At the GGA-PBEsol level, Ni8GeSi3 (No. 44) shows a cell volume of 259.9 Å³, a number of formula units Z of 2 and a volume per atom of 10.83 Å³. According to r²SCAN, IrYSi2 (No. 63) has a cell volume of 286.2 Å³ and a number of atoms in the cell of 16. According to DFT-LDA, Cu2LiKCl4 (No. 23) has a cell volume of 334.1 Å³, a number of formula units Z of 2 and a volume per atom of 20.88 Å³. At the r²SCAN level, MoW5Si2 (No. 115) shows a cell volume of 118.3 Å³ and a number of formula units Z of 1. According to PET-MAD-S 1.6+D3(BJ) (machine-learned potential), CaMgBiBr (R-3m) has a cell volume (hexagonal axes, Z = 6) of 724.9 Å³. According to r²SCAN, ScZr2TaPbC3 (P63mc) has a cell volume (Z = 2) of 241.6 Å³. At the PBE+U level, CoTmRbF6 (No. 74) shows a cell volume (Z = 4) of 678.6 Å³ and a volume per atom of 18.85 Å³. At the r²SCAN+rVV10 level, C16H19I3N2 (No. 12) shows a cell volume of 1843 Å³, a number of formula units Z of 4 and a volume per atom of 11.52 Å³.